Calculated properties

1. orthorhombic Nb2Zn2Al [Cmmm]: r2SCAN interband contribution to ε2 at 0.5 eV 49, interband contribution to ε2 at 0.75 eV 38, interband contribution to ε2 at 1 eV 28, interband contribution to ε2 at 1.25 eV 28, interband contribution to ε2 at 1.5 eV 27, interband contribution to ε2 at 2 eV 23